DFT results

Co5Ga8 in P4/mmm, tetragonal was studied in r2SCAN meta-GGA, where its conventional cell volume equals 179.7 Å³, its number of atoms in the cell equals 13 and its volume per atom equals 13.82 Å³. Within r2SCAN meta-GGA, Co2InPr in Pmma, orthorhombic is found to have a conventional cell volume (8 atoms) of 157.4 Å³. Lu6O18Sc5Tl in P21/c, monoclinic was studied in HSE06 hybrid DFT, where its conventional cell volume equals 733.2 Å³ and its number of atoms in the cell equals 60. Within PET-OMat-S (machine-learned potential), Ta2Nb2Ru5 in Immm is found to have a conventional cell volume (Z = 2) of 286.4 Å³ and a volume per atom of 15.91 Å³. Within r2SCAN meta-GGA, BNNiTh in P4/nmm, tetragonal is found to have a conventional cell volume (Z = 2) of 101.0 Å³. Ag4AuLi4 in I4/mmm, tetragonal was studied in r2SCAN meta-GGA, where its conventional cell volume equals 288.0 Å³ and its number of formula units Z equals 2. Al4Ti3W in C2/m, monoclinic was studied in r2SCAN+SOC, where its conventional cell volume equals 251.0 Å³ and its number of atoms in the cell equals 16. AlIr2YZr in F222, orthorhombic was studied in mBEEF, where its conventional cell volume equals 390.5 Å³ and its number of atoms in the cell equals 20. Within HSE06 hybrid DFT, BaRaSr4S6 in C2/m is found to have a conventional cell volume of 712.4 Å³ and a number of atoms in the cell of 24. Within DFT (PBEsol), AlRh in P213, cubic is found to have a conventional cell volume of 109.1 Å³ and a number of atoms in the cell of 8. Within HSE06 hybrid DFT, CrMo2Ir6Zn3 in Cmmm is found to have a conventional cell volume (Z = 2) of 332.5 Å³. Within DFT (PBEsol), GaInPt in P4/nmm, tetragonal is found to have a conventional cell volume of 116.2 Å³, a number of atoms in the cell of 6 and a volume per atom of 19.37 Å³.